zinc-blende SeZn [F4̄3m], Li dopant on a Zn site / HSE06 (remark: shallow levels aren't counted) / most favorable charge state for all EF from VBM to CBM -1 e